Calculations on monoclinic ScBi2AsSe4Te2 (Cm, #8) with r2SCAN+rVV10 (remark: doubtful: it includes the strain energy of another functional's geometry) yield a ΔE_f of -0.6 eV atom⁻¹. Calculations on rhombohedral TlGdSe2 (R-3m, #166) with r2SCAN+rVV10 yield a Curie–Weiss temperature of -17 K. Calculations on Sr2PtCu (R3m) with r2SCAN+rVV10 yield an intraband plasma frequency of 4.09 eV, a root mean square (RMS) electron velocity on the Fermi surface of 5.46 ×10⁵ m/s, an electrical resistivity times electron MFP of 16.8 ×10⁻¹⁶ Ω m², a minimum plasma energy ħω_p of 3.81 eV, a highest plasma frequency ω_p in any direction of 4.23 eV and a ρ_0λ along the best axis of 15.4 ×10⁻¹⁶ Ω m². With HSE06, we obtain for the Ge(La)-H(i) associate in A-type lanthana a metastable double donor level (+2/+1) above E_v of 3.91 eV and a metastable double donor level (+2/+1) below E_c of 1.39 eV. Calculations on hexagonal Ti2N2Se (P6_3/mmc, #194) with r2SCAN yield a bulk elastic modulus of 166 GPa. Calculations on amorphous silicon boron magnesium oxynitride (Si0.79B0.13Mg0.08O0.587N0.845) with r2SCAN+rVV10 (remark: a learned potential made the glass) yield a specific heat capacity in the harmonic approximation at 500 K of 0.997 J/(g K) and a specific heat capacity in the harmonic approximation at 600 K of 1.07 J/(g K). Calculations on orthorhombic DyNiGe2 (Immm, #71) with r2SCAN yield an electric field gradient (EFG) V_zz at nickel nuclei of 2.38 ×10²¹ V/m², a η_Q(Ni) of 0.97, a magnitude of C_Q(Ni) of 9.33 MHz and a highest zero-field quadrupole resonance frequency of the Ni nuclei of 5.35 MHz. Calculations on SrZnTe2 (Pnma) with r2SCAN yield a mean atomic volume of 34 Å3/atom. With r2SCAN, we obtain for tetragonal YCuZnGa2 (I-4m2, #119) (remark: metallic, and in good metals electrons carry most of the heat) a bulk-to-shear modulus ratio of 1.97, a speed of longitudinal sound waves of 4.84 km/s, a S-wave velocity V_S of 2.66 km/s, a mean acoustic wave velocity of 2.97 km/s, a characteristic Debye temperature Θ of 341 K and a minimum lattice thermal conductivity of 0.84 W/(m·K). Calculations on tetragonal Ta2Hf5 (I4/mmm, #139) with PBEsol yield a lowest zone-center optical phonon frequency (negative if imaginary) of 49.68 1/cm. Calculations on rhombohedral K4BaV6O18 (R3c, #161) with r2SCAN + SOC yield a spin splitting of the valence band of 0.00 meV and a conduction-band spin splitting of 1 meV. Calculations on orthorhombic strontium selenogallate (SrGa2Se4) (Cccm, #66) with r2SCAN+rVV10 yield a G of 22.5 GPa, a Young's modulus of 55.8 GPa, a Poisson's ratio (μ) of 0.24, a density of 4.85 g/cm³, a hydrostatic bulk modulus of 35.1 GPa and a universal anisotropic index of 0.41. Calculations on monoclinic ordered In0.6Al0.4P0.2Sb0.8(010) surface (Cm, #8) (8.8 Å thin film) with PBEsol yield a VBM depth below vacuum of 4.8 eV. With r2SCAN, we obtain for a neutral Pt vacancy in SrPt4Ge12 (Im-3) (Pt-rich) (remark: ends as Ge on Pt's site beside a vacancy of Ge) a formation energy without structural relaxation of 3.52 eV and a total magnetic moment change ΔM of 0.0 Bohr magnetons. Calculations on tetragonal Ba3Cu2HgO6 (P4/mmm, #123) with r2SCAN yield a nearest-neighbour Cu–O distance of 1.96 Å, a nearest-neighbour Hg–O distance of 1.98 Å and a nearest-neighbour Ba–O distance of 2.70 Å. With r2SCAN, we obtain for monoclinic PbMgSi2O6 (C2/c, #15) a net magnetization of 0.0 μB per atom. With r2SCAN, we obtain for Sr13Mg2 (P-1) (remark: metallic, and in good metals electrons carry most of the heat) a bulk-to-shear modulus ratio of 1.75, a speed of longitudinal sound waves of 3.01 km/s, a S-wave velocity V_S of 1.71 km/s, a mean acoustic wave velocity of 1.90 km/s, a characteristic Debye temperature Θ of 152 K and a minimum lattice thermal conductivity of 0.26 W/(m·K). Calculations on monoclinic Ce8TiS17 (C2/m, #12) with r2SCAN yield a maximum sphere-projected spin moment of 0.59 Bohr magnetons, an average spin splitting in the highest 1 eV of occupied states of 0.005 eV, an average spin splitting within 1 eV above the conduction band minimum of 0.005 eV and an energy of the lowest competing magnetic order relative to the lowest altermagnetic order of -0.6 meV per magnetic atom. Calculations on In2Zn2O5 (P-3m1) with rev-vdW-DF2 yield a Hill shear modulus of 24.12 GPa, a Young's modulus (Voigt–Reuss–Hill average) of 65.63 GPa, an elastic stiffness constant C11 of 193.8 GPa, an elastic stiffness constant C12 of 139.2 GPa and an elastic stiffness constant C13 of 31.97 GPa. Calculations on cubic SrPt4Si12 (Im-3, #204) with r2SCAN yield a G of 8.8 GPa, a Young's modulus of 25.9 GPa, a Poisson's ratio (μ) of 0.47, a density of 6.77 g/cm³, a hydrostatic bulk modulus of 135 GPa and a universal anisotropic index of 11. Calculations on tetragonal Sc4NbZn5 (P4/mmm, #123) with r2SCAN yield an optical reflectivity R at 450 nm of 49 %, an optical reflectivity R at 550 nm of 49 %, an optical reflectivity R at 633 nm of 52 % and an optical reflectivity R at 650 nm of 52 %. Calculations on SrPt2AlGe (P4/nmm) with r2SCAN yield a bandwidth of hyperbolic dispersion of 0.00 eV and an interband ε_2 averaged over 800–2500 nm of 35. With PBEsol, we obtain for orthorhombic Zr3P(122) surface (Pnma, #62) an E_vac − E_F of 3.6 eV. Calculations on CsRbK2OCl2 (I4mm) with r2SCAN+rVV10 yield an electric field gradient (EFG) V_zz at oxygen nuclei of 0.31 ×10²¹ V/m², a η_Q(O) of 0.00, a magnitude of C_Q(O) of 0.190 MHz and a highest zero-field quadrupole resonance frequency of the O nuclei of 0.057 MHz.